Computed values

CsSrPuBr6 (space group P-31c) was studied in r2SCAN+U, where its computed band gap equals 2.01 eV.

Within PBEsol+SOC, FeCo2Pb (space group Fm-3m) (on the lattice of FeCo2Ge) is found to have a density of states within about 0.2 eV of the Fermi level of 1.498 states/eV per atom, a largest spin moment on one atom of 2.627 μB and a largest orbital moment on one atom, in size of 0.077 μB.